Computed values

Calculations on Ru2NbSi (P4/mmm) with r2SCAN yield a stiffness coefficient c11 of 409 GPa, a stiffness coefficient c12 of 182 GPa, a stiffness coefficient c13 of 212 GPa, a stiffness coefficient c33 of 378 GPa, a stiffness coefficient c44 of 118 GPa and a stiffness coefficient c66 of 107 GPa.